DFT results

DFT-HSE06 run on CoGe2V in P4/nmm finished: computed bandgap = 0.0 eV
DSH run on barium metastannate (BaSnO3) in R-3c finished: computed bandgap = 3.9 eV [measured: BaSnO3 (cubic): band gap = 2.95 eV (single crystal, indirect, undoped, optical absorption)]
DFT-HSE06 run on CoCu4Ni5 in P4/mmm finished: computed bandgap = 0.0 eV
DFT-HSE06 run on CaSc2HfO6 in R-3 finished: computed bandgap = 6.3 eV
PBEsol+DMFT run on Cr3Ru5 in Cmmm, at the lattice parameters of Cr3Ni5 finished: computed bandgap = 0.0 eV
SOGGA run on AgCuO4Pd in Imma, under biaxial strain of +1% in the (001) plane finished: computed bandgap = 0.0 eV
DFT-HSE06 run on tin(II) oxide (SnO) in Pca21 finished: computed bandgap = 2.3 eV [measured: SnO (P4/nmm): band gap = 0.7 eV]
evGW@r²SCAN run on C5GeSi4 in P3m1, at the lattice parameters of SnSi4C5 finished: computed bandgap = 2.7 eV
r²SCANh run on AlGa2InS2Se2 in P3m1, 1/1 superlattice finished: computed bandgap = 2.2 eV
r²SCAN+rVV10+SOC run on Au6La2Tl in P-3m1, at the lattice parameters of La2Au6Al finished: computed bandgap = 0.0 eV
DFT-HSE06 run on AlBiTe3 in P21/m finished: computed bandgap = 0.6 eV
GW (G₀W₀@r²SCAN) run on Al3As4In in P-43m finished: computed bandgap = 2.5 eV